crystal; symmetry; theory; result
AuCa2O3; C2/m; r2SCAN+rVV10; cell volume V (Z = 12) 994.3 Å³
InN5Ti3; P2/m; DFT (r2SCAN); "cell volume V 1033 Å³; number of atoms in the cell 72"
ZnCdSn2O6; R3; MACE-MPA-0 (machine-learned potential); cell volume V (hexagonal axes, 30 atoms) 379.7 Å³
InAlSiS4; I222; r2SCAN+rVV10; cell volume V (14 atoms) 346.9 Å³
O6PbSr2Ti; R-3; SevenNet-0 (machine-learned potential); cell volume V (hexagonal axes, 30 atoms) 410.7 Å³
AlBBaO4; R3; DFT (r2SCAN); cell volume V (hexagonal axes, 21 atoms) 283.7 Å³
Sr6CuAg5Zn6; P-62m; DFT (PBEsol); cell volume V (18 atoms) 419.6 Å³
GaO2Ta; P-6m2; DFT (r2SCAN); "cell volume V 53.36 Å³; number of formula units Z 1"
BaMoS3; Pm-3m; DFT (PBEsol); "cell volume V 106.8 Å³; number of formula units Z 1"
CdSSn4Te4; R3m; DFT (PBE); "cell volume V (hexagonal axes, Z = 3) 910.0 Å³; volume per atom 30.33 Å³"
GeSSe; P3m1; DFT (LDA); cell volume V (Z = 1) 60.03 Å³
Cd2Mg3O6Zn; P1; DFT (PBEsol); "cell volume V 158.7 Å³; number of atoms in the cell 12"